DFT results

1. HgRb2Se [Fm-3m, cubic]: r2SCAN+rVV10 average electron effective mass 0.38 m0
2. Cs8Po [I4/m, tetragonal], wavelength: 555, thickness: 200: r2SCAN 555 nm reflectivity contrast between light polarizations 2 points
3. Ba2FH3 [Pmc21, orthorhombic]: r2SCAN energy above the convex hull 19 meV/atom, cohesive energy 3.50 eV/atom, crystal density 4.58 g/cm³
4. anti-Ruddlesden-Popper Sr4Sb2O [I4/mmm]: HSE06 with spin-orbit coupling calculated band gap 1.37 eV
5. Ag4YZn2 [I4/mmm, tetragonal]: r2SCAN ΔH_f -0.18 eV/atom
6. Mn3Sn [P63/mmc], (10-10) surface, 9.3 Å film: PBEsol (remark: doubtful) work function Φ 4.44 eV
7. BiCr2Pd9 [P4/mmm, tetragonal]: r2SCAN shortest Cr–Pd distance 2.72 Å, closest Pd–Pd contact distance 2.74 Å, shortest Pd–Bi distance 2.81 Å
8. InGaZnO4 [P2/m], Li on Zn's site next to Sn on Ga's site, an ordered alloy: HSE06 trap level E_t − E_v (2+/1+) 0.02 eV, trap depth E_c − E_t (2+/1+) 2.97 eV, trap level E_t − E_v (1+/0) 0.19 eV, trap depth E_c − E_t (1+/0) 2.79 eV
9. AlGa2MnSe6 [C2/c, monoclinic]: r2SCAN DOS(E_F) 0.22 per eV per atom
10. nickel(III) sulfide [R-3c, rhombohedral]: r2SCAN V/N 14.9 Å^3/atom
11. Al3Ge2MnZr3 [P-62m, hexagonal]: r2SCAN + spin-orbit coupling orbital moment μ_L of Zr with magnetisation parallel to [210] -0.002 Bohr magnetons
12. AgPt6W [P4/mmm, tetragonal]: r2SCAN DOS at the Fermi level (SOC included) 0.60 per eV per atom